Simulation summary

Y2Ru3RhSi4 (P-4m2) was studied in r²SCAN, where its ε_1 at 633 nm equals 4.4 and its ε″(633 nm) equals 16. Within r²SCAN+U+rVV10, RbTl2CuBr5 (I4cm) is found to have a density of states at the Fermi level with spin-orbit coupling of 0.43 per eV per atom. Within r²SCAN+rVV10, rhombohedral SrZrN2(10-14)/cubic ZnAl2S4(110) is found to have a separation work of 0.90 J/m^2, a shortest interfacial contact distance of 1.82 Å and an interface dipole of -1.84 eV. Y2IrSn4 (Amm2) was studied in r²SCAN, where its abs. cross section per particle volume (small sphere in water, 400–700 nm) equals 13 μm²/μm³ and its abs. cross section per particle volume (small sphere in water, 700–1350 nm) equals 6.3 μm²/μm³. Within r²SCAN+rVV10, TiSi2(111) (Fddd)/cubic NiO(100) (remark: this method failed a lab check: work of separation) is found to have a separation work of 1.35 J/m^2. Within r²SCAN+rVV10, CsPbVS4 (P21/m) is found to have an electron effective mass m* of 3.60 m_0. Y2Ru (P-62m) was studied in r²SCAN, where its minimum Y–Ru interatomic distance equals 2.89 Å. Within HSE06, AlRhSe3 (Pnma) is found to have a theoretical band gap of 2.12 eV.